Calculated properties

Crystal & Symmetry & Case & Functional & Remark & Result \\
\hline
ZnCrP$_{2}$O$_{7}$ & No. 2 & - & r²SCAN+U & - & elastic modulus c$_{11}$ 183 GPa; elastic modulus c$_{12}$ 113 GPa; elastic modulus c$_{13}$ 101 GPa; elastic modulus c$_{22}$ 275 GPa; elastic modulus c$_{23}$ 75.3 GPa; elastic modulus c$_{33}$ 154 GPa \\
MgHf2Ni2 & P4/mbm & (100) surface, 14.4 Å film & r²SCAN+rVV10 & - & near-Fermi-level density of states (DOS, window half-width ≈ 0.2 eV) 0.718 states/eV per atom \\
double perovskite NaLa$_{2}$OsO$_{6}$ & - & - & r²SCAN & - & average on-site plus induced spin moment μ$_{s}$ per Os 3 Bohr magnetons \\
MAX-phase Hf$_{2}$SnN & - & - & r²SCAN & - & L* value 79; CIE 1976 a* coordinate -4; colour coordinate b* -2; C*$_{ab}$ 4 \\
C$_{24}$H$_{28}$N$_{2}$ & No. 2 & - & r²SCAN+rVV10 & - & 2p orbital population per C atom (occupied states) 2.9; VBM-referenced center of mass of the occupied C 2p partial DOS -5.58 eV; 1s orbital population per H atom (occupied states) 0.7; VBM-referenced center of mass of the occupied H 1s partial DOS -6.00 eV; 2p orbital population per N atom (occupied states) 3.5; VBM-referenced center of mass of the occupied N 2p partial DOS -4.53 eV \\
Cs$_{2}$LiNF$_{6}$ & No. 225 & at 6 GPa & GLLB-SC & - & computed direct gap E$_{g}$,dir 5.011 eV \\
KLiNd2Mo4O16 & C2/c & - & r²SCAN shifted to the HSE06 gap & - & refractive index extrapolated to infinite wavelength 2.04; electronic dielectric constant 4.16; RI at 589 nm 2.09; birefringence in the long-wavelength limit 0.037; birefringence value (Δn) at λ = 589 nm 0.040; Abbe number 28 \\
beta-pyrochlore KOs$_{2}$O$_{6}$ & - & - & r²SCAN & - & electronic DOS at the Fermi energy 0.25 per eV per atom \\
SrSb$_{4}$O$_{6}$Br$_{2}$ & No. 139 & +1.5% biaxial strain in the (001) plane & HSE06+D3 & - & average volume per atom 18 Å³ per atom \\
Sm2Ru2O7 & Fd-3m & - & r²SCAN & - & highest spin magnetic moment μ$_{spin}$ in any atom-centred sphere with 4f moments left out 1.17 Bohr magnetons; ΔE (lowest non-altermagnetic order minus lowest altermagnetic order) -0.2 meV per magnetic atom \\
Ca$_{3}$HfPt$_{4}$ & No. 123 & - & r²SCAN & - & elastic shear modulus 33.2 GPa; Young's modulus E 88.8 GPa; Poisson's ratio 0.34; ρ 11 g/cc; hydrostatic bulk modulus 91.6 GPa; universal anisotropy index A^U 0.67 \\
BaC$_{2}$O$_{4}$·2H$_{2}$O & No. 14 & neutral H vacancy (V$_{\mathrm{H}}$), site 4e at 0.46 0.24 0.47, H-rich & r²SCAN+rVV10 & - & formation energy E$_{f}$ 3.0 eV \\
C$_{8}$H$_{8}$ClNO$_{2}$ & No. 4 & - & r²SCAN+rVV10 & - & absolute value of the nuclear quadrupole coupling constant of chlorine 69.2 MHz; maximum chlorine nuclear quadrupole resonance (NQR) frequency 34.6 MHz \\
WFe2B3 & Cmcm & - & r²SCAN & - & average volume per atom 9 Å³ per atom \\
niobium phosphide & No. 187 & - & r²SCAN & metallic, and in good metals electrons carry most of the heat & κ$_{e}$ (Wiedemann–Franz, 300 K) 32 W m-1 K-1; bulk modulus divided by modulus of rigidity 1.62; longitudinal speed of sound 7.39 km/s; v$_{t}$ 4.30 km/s; Debye-averaged speed of sound 4.78 km/s; T$_{D}$ 564 K; glass limit of κ$_{lat}$ 1.4 W m-1 K-1 \\
Cu$_{2}$HgSiSeS$_{3}$ & No. 8 & - & r²SCAN & - & average volume per atom 20 Å³ per atom \\
AgNi$_{4}$Sn & No. 216 & - & PBEsol+DMFT & - & long-time d-shell moment in the paramagnet (maximum over sites) 0.171 Bohr magnetons; maximum equal-time d-shell moment 0.999 Bohr magnetons; mass enhancement m*/m 1.757 \\
VMo$_{2}$ & No. 139 & - & PBEsol & - & average volume per atom 14 Å³ per atom \\
Y3Ag4Sn2Si2 & Immm & - & r²SCAN & - & main component V$_{zz}$ of the EFG tensor at Ag -4.57 ×10²¹ V/m²; quadrupole asymmetry parameter for silver 0.08; main component V$_{zz}$ of the EFG tensor at Sn 11.0 ×10²¹ V/m²; quadrupole asymmetry parameter for tin 0.70; main component V$_{zz}$ of the EFG tensor at Si 1.83 ×10²¹ V/m²; quadrupole asymmetry parameter for silicon 0.08 \\
Ba$_{4}$N$_{2}$HBr & No. 166 & - & r²SCAN & - & m$_{h}$* (harmonic average over directions) 1.467 m_e \\
La$_{4}$BiAs$_{3}$ & No. 47 & - & r²SCAN+rVV10 & - & reflectance (λ = 450 nm) 36 %; reflectance (λ = 550 nm) 32 %; reflectance (λ = 633 nm) 34 %; reflectance (λ = 650 nm) 34 % \\
barium hexafluorostannate & No. 148 & at 300 K & r²SCAN & - & lattice thermal conductivity κ$_{L}$ in the a direction 1.8 W m-1 K-1; lattice thermal conductivity along [010] 1.8 W m-1 K-1; c-axis phonon thermal conductivity k$_{ph}$ 2.4 W m-1 K-1 \\
orthorhombic Gd$_{3}$GaO$_{6}$(110)/orthorhombic magnesium silicon nitride (010) junction & - & - & r²SCAN+rVV10 & - & W$_{sep}$ 1.90 J/m2; minimum distance across the interface d$_{min}$ 1.67 angstrom; interface dipole potential -1.22 eV \\
Au$_{2}$OsO$_{6}$ & No. 2 & no spin & r²SCAN & - & ρ 7.48 g/cc; cohesive energy per atom 4.14 eV atom⁻¹ \\
RbK5F6 & C2/m & - & r²SCAN shifted to the HSE06 gap & - & refractive index extrapolated to infinite wavelength 1.40; electronic dielectric constant 1.96; RI at 589 nm 1.41; birefringence in the long-wavelength limit 0.000; birefringence value (Δn) at λ = 589 nm 0.000; Abbe number 99 \\
orthorhombic perovskite CeLuO$_{3}$ & - & - & r²SCAN+U & - & average volume per atom 14 Å³ per atom \\
Sc$_{4}$Ni$_{2}$RhCu & No. 166 & - & r²SCAN & metallic, and in good metals electrons carry most of the heat & bulk modulus divided by modulus of rigidity 2.25; longitudinal speed of sound 5.61 km/s; v$_{t}$ 2.96 km/s; Debye-averaged speed of sound 3.31 km/s; T$_{D}$ 389 K; glass limit of κ$_{lat}$ 1.0 W m-1 K-1 \\
LaAgO & P4/nmm & (100) surface, 12.0 Å film & r²SCAN & - & E$_{surf}$ 0.7 J/m2 \\
MgPtZn & No. 63 & - & r²SCAN & - & average volume per atom 17 Å³ per atom \\
I4/mmm TiH2(112) on Fm-3m PbS(100) & - & - & r²SCAN+rVV10 & this method failed a lab check: work of separation & W$_{sep}$ 1.19 J/m2 \\
Mo₂TcB₂ & Cmmm, no. 65 & - & r²SCAN & - & ρ 9.30 g/cc; cohesive energy per atom 6.38 eV atom⁻¹; total density of states (TDOS) at E$_{F}$ 0.428 per eV per atom \\
ScZrGe2 & Amm2 & - & r²SCAN & - & absorptive part of the interband relative permittivity at 0.5 eV 29; absorptive part of the interband relative permittivity at 0.75 eV 25; absorptive part of the interband relative permittivity at 1 eV 24; absorptive part of the interband relative permittivity at 1.25 eV 25; absorptive part of the interband relative permittivity at 1.5 eV 20; absorptive part of the interband relative permittivity at 2 eV 18 \\